Calculated properties

hexagonal Pr3Os4Al12 (space group P6_3/mmc) by r2SCAN meta-GGA => bulk modulus 134 GPa
cubic double perovskite Ba2CaMoO6, valence-band holes by r²SCAN with spin–orbit coupling => highest power factor over relaxation time (300 K) 34 ×10¹⁰ W/(m K² s), highest power factor over relaxation time (600 K) 55 ×10¹⁰ W/(m K² s), highest power factor over relaxation time (900 K) 62 ×10¹⁰ W/(m K² s)